Calculated properties

compound; space group; method; unit-cell volume (48 atoms) [Å³]
CaTh(PO4)2; Pnma; r2SCAN; 627.4